First-principles data

CaRhIn (P-62m) / DFT (r2SCAN) / elastic tensor component C11: 117 GPa / elastic tensor component C12: 67.1 GPa / elastic tensor component C13: 64.6 GPa / elastic tensor component C33: 103 GPa / elastic tensor component C44: 41.6 GPa
BaAgCuF6 (C2) / r2SCAN+U / atomic volume: 16.2 Å3/atom
La2Co3RuSi4 (P-4m2) / DFT (r2SCAN) / mean Bader basin volume V_Bader of La: 20.2 Å³ / mean Bader basin volume V_Bader of Co: 14.1 Å³ / mean Bader basin volume V_Bader of Ru: 19.8 Å³ / mean Bader basin volume V_Bader of Si: 15.9 Å³
Heusler Ru2ZrSn / DFT (r2SCAN) / elastic tensor component C11: 365 GPa / elastic tensor component C12: 131 GPa / elastic tensor component C44: 113 GPa
Ti2RuCu (P4/mmm) / DFT (r2SCAN) / maximum ρλ over the transport axes: 9.89 ×10⁻¹⁶ Ω m²
PtSc4Se2S (P2/m) / DFT (r2SCAN) / ħω_p: 2.83 eV / rms electron group velocity at EF: 3.32 ×10⁵ m/s / product of electrical resistivity ρ and carrier mean free path λ: 21.8 ×10⁻¹⁶ Ω m² / ħω_p,min: 2.62 eV / largest principal plasma frequency: 3.13 eV / ρλ along the most favorable axis: 18.1 ×10⁻¹⁶ Ω m²
Y2Au (Pnma) / DFT (r2SCAN) / maximum ρλ over the transport axes: 31.7 ×10⁻¹⁶ Ω m²
ordered RbHg0.5Zn0.5F3 (Fm-3m) / hybrid DFT (HSE06) / theoretical band gap: 3.75 eV